Ti2SnO6 (C2), +2% biaxial strain in the (001) plane, other dimensions held | PBE0 | calculated lowest direct bandgap: 6.062 eV
ZB gallium arsenide, at 0.5 GPa | GW (G₀W₀@PBE) | calculated lowest direct bandgap: 1.048 eV [observed: GaAs (zincblende, F-43m) at ambient pressure: band gap = 1.43 eV]
Al3BN2P2 (P-4m2, tetragonal), +2.4% uniaxial strain along [001] | HSE06 hybrid DFT | calculated lowest direct bandgap: 1.094 eV
GaAlN2 (P3m1, trigonal) | PBEsol+D3 | calculated lowest direct bandgap: 2.921 eV